{"compound": "amorphous In42Sn27Ge18Zr13 oxide", "method": "r2SCAN+rVV10", "remark": "a learned potential made the glass", "mean Born charge of Ge [e]": 3.53, "mean Born charge of In [e]": 3.38, "mean Born charge of O [e]": -2.12, "mean Born charge of Sn [e]": 4.07, "mean Born charge of Zr [e]": 4.91}